Computed values

At the HSE level, tetragonal PdAu$_{3}$ in I4/mmm shows a volume of the unit cell (8 atoms) of 134.9 Å³ and a volume per atom of 16.86 Å³.

At the r²SCAN level, GaAlNP in Pmc21 shows a volume of the unit cell (8 atoms) of 120.8 Å³ and a volume per atom of 15.10 Å³.

At the r²SCAN level, orthorhombic La$_{3}$InGe$_{2}$ in Immm shows a volume of the unit cell of 347.8 Å³ and a number of formula units Z of 2.

At the r²SCAN level, monoclinic PdPtHgTe$_{3}$ in C2/m shows a volume of the unit cell (Z = 4) of 607.5 Å³.

According to PET-OMat-S (machine-learned potential), CsLiCdF4 in P4/mmm has a volume of the unit cell of 147.9 Å³, a number of formula units Z of 1 and a volume per atom of 21.12 Å³.

According to GFN1-xTB (tight binding), cubic In$_{4}$P$_{3}$Sb in P-43m has a volume of the unit cell of 225.8 Å³ and a number of formula units Z of 1.

At the r²SCAN level, In5AlSb6 in P3m1 shows a volume of the unit cell of 410.4 Å³, a number of formula units Z of 1 and a volume per atom of 34.20 Å³.

According to HISS, tetragonal AgAlO$_{2}$ in I-42d has a volume of the unit cell of 201.3 Å³, a number of atoms in the cell of 16 and a volume per atom of 12.58 Å³.

According to r2SCAN+rVV10, orthorhombic Sb$_{3}$AsS$_{6}$ in Cmc2$_{1}$ has a volume of the unit cell (Z = 4) of 1081 Å³.

At the r²SCAN level, Ga3Ge2 in I4/mmm shows a volume of the unit cell (10 atoms) of 205.7 Å³.

According to GGA-PBEsol, tetragonal AgCuZnSiSe$_{4}$ in I-4 has a volume of the unit cell of 354.7 Å³ and a number of formula units Z of 2.

According to r2SCAN+rVV10, rhombohedral Rb$_{3}$Zr$_{4}$Se$_{8}$ in R3m has a volume of the unit cell (hexagonal axes) of 1254 Å³ and a number of atoms in the cell of 45.

According to PET-MAD-S 1.6 (machine-learned potential), rocksalt NbC has a volume of the unit cell (Z = 4) of 91.08 Å³.

According to GGA-PBE, Y3Mn3Ga in Cmcm has a volume of the unit cell of 576.0 Å³ and a number of formula units Z of 4.

At the HSE level, orthorhombic ZnSnPAs in I2$_{1}$2$_{1}$2$_{1}$ shows a volume of the unit cell (16 atoms) of 385.7 Å³.

At the SevenNet-l3i5+D3(BJ) (machine-learned potential) level, rhombohedral Sc$_{3}$GaO$_{6}$ in R3 shows a volume of the unit cell (hexagonal axes, 30 atoms) of 337.4 Å³ and a volume per atom of 11.25 Å³.

According to rigid-ion Morse (force field), SnZnMgGeO6 in R3, no. 146 has a volume of the unit cell (hexagonal axes, 30 atoms) of 316.6 Å³.

At the GGA-PBEsol level, rhombohedral Sr$_{2}$AuO$_{2}$F in R-3m shows a volume of the unit cell (hexagonal axes) of 339.0 Å³ and a number of formula units Z of 3.

According to r2SCAN+rVV10, Nb2PdSi2 in Immm has a volume of the unit cell of 151.1 Å³, a number of atoms in the cell of 10 and a volume per atom of 15.11 Å³.

At the r2SCAN+U level, NiMnO2F2 in P2/c shows a volume of the unit cell of 121.3 Å³, a number of atoms in the cell of 12 and a volume per atom of 10.11 Å³.

According to r2SCAN+U, monoclinic La$_{2}$NiCoO$_{6}$ in P2$_{1}$/c has a volume of the unit cell (20 atoms) of 229.6 Å³.

According to r²SCAN, orthorhombic Ti$_{3}$GeO$_{8}$ in Pmmm has a volume of the unit cell of 121.8 Å³ and a number of formula units Z of 1.

According to GGA-PBEsol, tetragonal AgHg$_{2}$GaS$_{4}$ in I-42m has a volume of the unit cell of 369.5 Å³ and a number of atoms in the cell of 16.

At the r²SCAN level, monoclinic Pb$_{4}$Zr$_{3}$TiO$_{12}$ in Pm shows a volume of the unit cell of 284.2 Å³, a number of atoms in the cell of 20 and a volume per atom of 14.21 Å³.

At the r²SCAN level, trigonal HfZr$_{3}$Pb$_{2}$As$_{2}$ in P3m1 shows a volume of the unit cell (8 atoms) of 182.1 Å³.

At the LDA level, tetragonal BaZnGa$_{3}$ in I-4m2 shows a volume of the unit cell (Z = 2) of 207.1 Å³.

According to r2SCAN+rVV10, rhombohedral Pb$_{2}$PoTe in R-3m has a volume of the unit cell (hexagonal axes, Z = 3) of 422.3 Å³.

At the r2SCAN+U+rVV10 level, KAgCoCl6 in C2 shows a volume of the unit cell of 476.1 Å³, a number of atoms in the cell of 18 and a volume per atom of 26.45 Å³.

According to MACE-MPA-0 (machine-learned potential), cubic Ti$_{3}$TaO in Pm-3m has a volume of the unit cell of 72.25 Å³ and a number of formula units Z of 1.

According to GGA-PBE, bcc Co has a volume of the unit cell (2 atoms) of 22.10 Å³.

At the r²SCAN level, rhombohedral CaCdSe$_{2}$ in R-3m shows a volume of the unit cell (hexagonal axes, 12 atoms) of 295.7 Å³.

At the r2SCAN+U level, orthorhombic Sr$_{3}$LaCo$_{2}$O$_{8}$ in Amm2 shows a volume of the unit cell of 363.7 Å³, a number of formula units Z of 2 and a volume per atom of 12.99 Å³.